Compound	Symmetry	Functional	Remark	Result
Ge3Te4	R-3m	r2SCAN+rVV10	-	theoretical density 6.35 g/cm³; ΔE vs. competing phases 30 meV/atom; density of states at the Fermi level 0.59 per eV per atom
Ti2W3N5	#38	r2SCAN meta-GGA	-	theoretical density 12.08 g/cm³; cohesive energy of the solid 6.75 eV atom⁻¹; density of states at the Fermi level 0.20 per eV per atom
a-Te0.4Si0.36Ge0.24	-	r2SCAN+rVV10	a learned potential made the glass	density (d) 4.535 g/cm³; Young modulus 39.994 GPa; mean coordination 3.213; bond length averaged over all bonds 2.512 angstrom; formation energy 0.087 eV atom⁻¹
NbCu2	Immm	r2SCAN meta-GGA	-	theoretical density 8.88 g/cm³; cohesive energy of the solid 4.62 eV atom⁻¹; density of states at the Fermi level 0.404 per eV per atom